First-principles data

RbPtS₂O₈ (No. 2), at 600 K
functional: r²SCAN
lattice thermal conductivity: 0.91 W/(m K)
isotopically pure lattice thermal conductivity: 0.91 W/(m K)
lattice thermal conductivity in 100 nm grains: 0.87 W/(m K)
lattice thermal diffusivity: 0.37 mm²/s
isochoric heat capacity: 2.42 MJ/(m³ K)
heat capacity weighted anharmonic linewidth percent of frequency: 7.9

ZrScCuS₄ (No. 74), at 300 K
functional: r²SCAN
lattice thermal conductivity: 5.2 W/(m K)
isotopically pure lattice thermal conductivity: 5.2 W/(m K)
lattice thermal conductivity in 100 nm grains: 2.7 W/(m K)
lattice thermal diffusivity: 2.8 mm²/s
isochoric heat capacity: 1.85 MJ/(m³ K)
heat capacity weighted anharmonic linewidth percent of frequency: 2.5

Gd2S3-type scandium sesquioxide, at 300 K
functional: r²SCAN
lattice thermal conductivity: 4.2 W/(m K)
isotopically pure lattice thermal conductivity: 4.2 W/(m K)
lattice thermal conductivity in 100 nm grains: 3.8 W/(m K)
lattice thermal diffusivity: 1.4 mm²/s
isochoric heat capacity: 3.06 MJ/(m³ K)
heat capacity weighted anharmonic linewidth percent of frequency: 3.5
expt.: Sc2O3 (cubic, Ia-3): thermal conductivity 18 W/(m K)

DyCoO3 (Pnma), at 300 K
functional: r2SCAN+U
lattice thermal conductivity: 10 W/(m K)
isotopically pure lattice thermal conductivity: 10 W/(m K)
lattice thermal conductivity in 100 nm grains: 5.9 W/(m K)
lattice thermal diffusivity: 3.4 mm²/s
isochoric heat capacity: 3.04 MJ/(m³ K)
heat capacity weighted anharmonic linewidth percent of frequency: 1.4

Sr₂BN₂F (No. 62), at 300 K
functional: r²SCAN
lattice thermal conductivity: 3.0 W/(m K)
isotopically pure lattice thermal conductivity: 3.0 W/(m K)
lattice thermal conductivity in 100 nm grains: 2.3 W/(m K)
lattice thermal diffusivity: 1.5 mm²/s
isochoric heat capacity: 1.97 MJ/(m³ K)
heat capacity weighted anharmonic linewidth percent of frequency: 2.5

InAsS₃ (No. 62), at 300 K
functional: r2SCAN+rVV10
lattice thermal conductivity (b): 3.3 W/(m K)

ordered FeSe₀.₅S₀.₅ (No. 99), at 600 K
functional: r2SCAN+rVV10
lattice thermal conductivity (a): 3.4 W/(m K)
lattice thermal conductivity (b): 3.4 W/(m K)
lattice thermal conductivity (c): 0.68 W/(m K)

WTaMnO₆ (No. 102), at 300 K
functional: r2SCAN+U
lattice thermal conductivity (a): 6.8 W/(m K)
lattice thermal conductivity (b): 6.8 W/(m K)
lattice thermal conductivity (c): 5.7 W/(m K)

calcium magnesium silicide (No. 62), at 300 K
functional: r²SCAN
lattice thermal conductivity: 5.7 W/(m K)
isotopically pure lattice thermal conductivity: 5.9 W/(m K)
lattice thermal conductivity in 100 nm grains: 4.2 W/(m K)
lattice thermal diffusivity: 3.4 mm²/s
isochoric heat capacity: 1.67 MJ/(m³ K)
heat capacity weighted anharmonic linewidth percent of frequency: 1.0

MgVSi2O6 (C2/c), at 300 K
functional: r2SCAN+U
lattice thermal conductivity: 9.1 W/(m K)
isotopically pure lattice thermal conductivity: 9.1 W/(m K)
lattice thermal conductivity in 100 nm grains: 6.2 W/(m K)
lattice thermal diffusivity: 3.7 mm²/s
isochoric heat capacity: 2.45 MJ/(m³ K)
heat capacity weighted anharmonic linewidth percent of frequency: 1.4

SbO₅As (No. 15), at 300 K
functional: r²SCAN
lattice thermal conductivity: 9.5 W/(m K)
isotopically pure lattice thermal conductivity: 9.5 W/(m K)
lattice thermal conductivity in 100 nm grains: 5.8 W/(m K)
lattice thermal diffusivity: 4.4 mm²/s
isochoric heat capacity: 2.18 MJ/(m³ K)
heat capacity weighted anharmonic linewidth percent of frequency: 1.6

Ac2(CN2)S2 (C2/m), at 300 K
functional: r²SCAN
lattice thermal conductivity: 6.7 W/(m K)
isotopically pure lattice thermal conductivity: 6.7 W/(m K)
lattice thermal conductivity in 100 nm grains: 4.0 W/(m K)
lattice thermal diffusivity: 4.5 mm²/s
isochoric heat capacity: 1.49 MJ/(m³ K)
heat capacity weighted anharmonic linewidth percent of frequency: 1.7